First-principles data

Within r²SCAN+rVV10 with HSE06 band edges, Pd13Te3(100) (Fd-3m) on top of TiO2(100) (P42/mnm) (remark: this method failed a lab check: a barrier's change between two metals on one substrate) is found to have an electron Schottky barrier of 0.48 eV and a hole Schottky barrier of 2.90 eV.
Within r²SCAN, the W-Ru compound WRu5 (Amm2, No. 38) is found to have a Vzz(W) of 5.32 ×10²¹ V/m² and a ηQ(W) of 0.49.
Within r²SCAN-L, the K-Ba-Bi compound KBaBi (F-43m, No. 216) is found to have a V/N of 48.4 Å3/atom.
SnP4O12 (Pbcn) was studied in PBE0, where its PBE0 band gap equals 6.46 eV.
Within HSE, Ge on Al's site next to Ge on Al's site in wurtzite AlN (P63mc) (remark: the host may rearrange around Ge_Al–Ge_Al(-2)) is found to have a charge-state transition level (-2/0) referenced to the VBM of 5.08 eV and a charge-state transition level (-2/0) under the CBM of 0.52 eV.
Within r²SCAN, Tl3F4 (thallium fluoride) (R-3m, No. 166) is found to have a ΔE_hull of 57 meV per atom, a cohesive energy per atom of 3.29 eV/atom, a crystallographic density Dx of 6.99 g/cm³ and a formation energy per atom including spin-orbit coupling of -1.820 eV/atom.
Within r²SCAN, Pd4Cu3Sb2 (palladium copper antimonide) (C2/m, No. 12) is found to have a mean Pd Bader volume of 16.3 Å^3, a mean Cu Bader volume of 11.9 Å^3 and a mean Sb Bader volume of 17.9 Å^3.
AcFePtO6 (actinium iron platinum oxide) (P312, No. 149) was studied in r²SCAN + spin-orbit coupling, where its magneto-crystalline anisotropy energy density K_MCA equals 1.94 MJ/m³ and its MAE equals 1.5 meV per magnetic atom.
AgTeO4 (P21/c, No. 14) (evaluated at temperature T = 600 K) was studied in r²SCAN, where its heat-carrier mean free path (median) equals 22 nm, its median group velocity vg of the heat carriers equals 2.8 km s⁻¹ and its κ-weighted median phonon relaxation time equals 7.9 ps.
LiCu3Al4Te8 (lithium copper aluminum telluride) (P-4, No. 81) was studied in r²SCAN, where its total magnetic moment per atom equals 0.00 Bohr magnetons per atom.
Within GGA-PBEsol, Zn3SeTe2 (C222, No. 21) (biaxial ε∥ = +0.75%, (001) plane) (remark: doubtful: the gap is so narrow that the bands may be inverted) is found to have a reciprocal of the direction-averaged inverse hole effective mass of 0.220 m_0.
Within r²SCAN+rVV10, Cs2P2S6 (Immm) (at 300 K) is found to have a lattice contribution to the thermal conductivity of 0.78 W/mK, an isotopically pure κph of 0.79 W/mK, a lattice thermal conductivity at a crystallite size of 100 nm of 0.66 W/mK, a thermal diffusivity of the lattice of 0.64 mm²/s, a volumetric heat capacity at constant volume of 1.22 MJ/(m³ K) and a heat-capacity-weighted anharmonic phonon linewidth as a percentage of frequency of 4.3.
Within r²SCAN, Sr2Au2Al (Fdd2) is found to have a mean Sr Bader volume of 21.2 Å^3, a mean Au Bader volume of 36.5 Å^3 and a mean Al Bader volume of 18.4 Å^3.
Within HSE06 + spin-orbit coupling, Ge3SeS2 (P21/m) is found to have an undoped thermopower at 600 K with ∇T along the direction of best electrical conduction of -370 uV/K, an undoped thermopower at 900 K with ∇T along the direction of best electrical conduction of -269 uV/K, an intrinsic thermopower along the second most conductive direction at 600 K of -513 uV/K, an intrinsic thermopower along the second most conductive direction at 900 K of -317 uV/K, an intrinsic thermopower along the third most conductive direction at 600 K of -209 uV/K and an intrinsic thermopower along the third most conductive direction at 900 K of -181 uV/K.
Within r²SCAN+rVV10 with HSE06 band edges, YScO3(110) (Pnma) on WS2(0001) (P63/mmc) is found to have a valence band offset Ev(YScO3) − Ev(WS2) of -0.638 eV and a conduction band offset Ec(YScO3) − Ec(WS2) of 4.16 eV.
Within HSE, Au2CdGeS3Se (Cm, No. 8) is found to have an average Au-site bond length (4 nearest neighbors) of 2.697 Å.
the Ru-Pt-Ni-Co compound RuPt2Ni2Co5 (P4mm, No. 99) was studied in r²SCAN, where its computed bandgap equals 0.00 eV.
SnTeSe (Pnma, No. 62) was studied in r²SCAN+rVV10, where its mean Sn Bader volume equals 22.1 Å^3, its mean Te Bader volume equals 40.3 Å^3 and its mean Se Bader volume equals 33.2 Å^3.
CaIn2As2 (calcium indium arsenide) (R-3m, No. 166) was studied in r²SCAN+rVV10, where its shear modulus equals 34.0 GPa, its elastic modulus equals 84.6 GPa, its Poisson's ratio ν equals 0.24, its crystallographic density Dx equals 5.26 g/cm³, its bulk modulus of elasticity equals 55.1 GPa and its universal elastic anisotropy index equals 0.52.
CsBiS2 (cesium bismuth sulfide) (R3m, No. 160) was studied in WC, where its electron band mass equals 0.22 m_0.
Within r²SCAN + spin-orbit coupling, electrons in K3Sb2(NO3)2F7 (C2/m) is found to have a S (600 K, doping 1e+18 cm⁻³) of -729 uV/K, a S (600 K, doping 1e+19 cm⁻³) of -530 uV/K, a S (600 K, doping 1e+20 cm⁻³) of -331 uV/K and a S (600 K, doping 1e+21 cm⁻³) of -119 uV/K.
EuMoO4 (I41/a) was studied in PBEsol+U, where its high-frequency dielectric constant equals 4.19, its ionic part of the relative permittivity equals 6.52, its refractive index n equals 2.05, its birefringence δ equals 0.011, its sub-bandgap reflectance equals 0.118 and its electronic part of the polarisability (αel) equals 10.6 Å³ per formula unit.
Within r²SCAN, LaSb5O12 (R-3m, No. 166) is found to have an upper limit of the phonon spectrum of 827 1/cm, a highest longitudinal-optic mode frequency at the Brillouin zone centre of 811 1/cm, a mean phonon frequency of 364 1/cm, a Debye temperature from the first moment of the phonon density of states of 698 K, a largest gap in the phonon spectrum of 52 1/cm and a zero-point energy of 67.7 meV per atom.
TlAg2SbCl6 (R-3) was studied in r²SCAN+rVV10, where its conduction-band effective mass parallel to the ab plane equals 0.68 m_0 and its electron mass parallel to the c-axis equals 1.6 m_0.
LiMgIrO4 (lithium magnesium iridium oxide) (Imma, No. 74) was studied in r²SCAN, where its elastic modulus c44 equals 73.3 GPa, its elastic modulus c55 equals 61.8 GPa and its elastic modulus c66 equals 46.1 GPa.
YSGG (YSGG) was studied in r²SCAN, where its Vzz(Ga) equals -4.74 ×10²¹ V/m², its ηQ(Ga) equals 0.00, its magnitude of CQ(Ga) equals 19.6 MHz, its position of the highest-frequency peak in the gallium NQR spectrum equals 9.80 MHz, its Vzz(O) equals 5.60 ×10²¹ V/m² and its ηQ(O) equals 0.26.
Ac4O2S3F2 (P-3m1, No. 164) (evaluated at temperature T = 300 K) was studied in r²SCAN, where its lattice contribution to the thermal conductivity equals 4.3 W/mK, its isotopically pure κph equals 4.3 W/mK, its lattice thermal conductivity at a crystallite size of 100 nm equals 2.9 W/mK, its thermal diffusivity of the lattice equals 2.5 mm²/s, its volumetric heat capacity at constant volume equals 1.73 MJ/(m³ K) and its heat-capacity-weighted anharmonic phonon linewidth as a percentage of frequency equals 2.0.
Within HISS, a neutral vacancy on the Hf sublattice (site 1 of 2) in TiHf2NbO8 (titanium hafnium niobium oxide) (Cmm2, No. 35) (24-atom simulation cell) is found to have a total magnetization of the cell of 2 Bohr magnetons and a highest spin moment of any atom of 0.909 Bohr magnetons.
the Au-Zn-Sn compound AuZn2Sn (P4/mmm, No. 123) was studied in LDA, where its V/N equals 17.5 Å3/atom.
Pnna SnWO4(100) on P21 HfZrO4(10-2) [ferroelectric hafnia (210)], fit 4 was studied in r²SCAN+rVV10, where its ideal work of separation (W_sep) equals 1.36 J m-2, its shortest interatomic distance across the interface equals 2.09 Å and its interface dipole equals 1.14 eV.
Within r²SCAN, the Ta-Nb-W compound TaNb2W (P2/m, No. 10) (remark: metallic, and in good metals electrons carry most of the heat) is found to have a K/μ of 4.23, a longitudinal wave velocity of 4.61 km s⁻¹, a transverse wave speed cT of 1.96 km s⁻¹, an average sound speed v_avg of 2.21 km s⁻¹, a θD of 254 K and an amorphous limit of the lattice thermal conductivity of 0.71 W/mK.
Ni3(AsO4)2 (Cmce) was studied in Boltzmann equation in r²SCAN+U (remark: without scattering by spins), where its ratio of maximum to minimum directional lattice thermal conductivity at room temperature from the Boltzmann transport equation with r2SCAN+U equals 1.28, its r2SCAN+U BTE phonon thermal conductivity κph in the direction of poorest heat conduction at room temperature equals 13.02 W/mK and its isotropically averaged lattice contribution to the thermal conductivity at room temperature (DFT+U, r2SCAN functional) equals 14.84 W/mK.